{"formula": "antifluorite Mg₂Si", "xc": "PET-OMat-S (machine-learned potential)", "unit cell volume [Å³]": 258.1, "number of formula units Z": 4, "volume per atom [Å³]": 21.50}
{"formula": "K2NiF4-type Rb₂MgF₄", "sg": "I4/mmm, No. 139", "xc": "DFT-PBEsol", "unit cell volume [Å³]": 225.6, "number of atoms in the cell": 14}
{"formula": "rhombohedral Cd1 Ge3 Se2 Te2", "sg": "R3m, No. 160", "xc": "DFT-PBEsol", "unit cell volume (hexagonal axes, Z = 3) [Å³]": 575.0, "volume per atom [Å³]": 23.96}
{"formula": "rock-salt GeSe", "sg": "Fm-3m", "xc": "rev-vdW-DF2", "unit cell volume [Å³]": 179.4, "number of formula units Z": 4}
{"formula": "orthorhombic C₁₀H₄F₂O₂S", "sg": "Pnma, No. 62", "xc": "r²SCAN+rVV10", "unit cell volume (76 atoms) [Å³]": 828.4}
{"formula": "tetragonal As2 W1", "sg": "I4/mmm, No. 139", "xc": "MACE-MPA-0 (machine-learned potential)", "unit cell volume [Å³]": 106.9, "number of atoms in the cell": 6}
{"formula": "orthorhombic Pt1 Sr2 Zn1", "sg": "Amm2, No. 38", "xc": "MS-B86bl", "unit cell volume (Z = 2) [Å³]": 236.0}
{"formula": "B1 LaN", "xc": "DFT-HSE06", "unit cell volume [Å³]": 147.8, "number of formula units Z": 4, "volume per atom [Å³]": 18.47}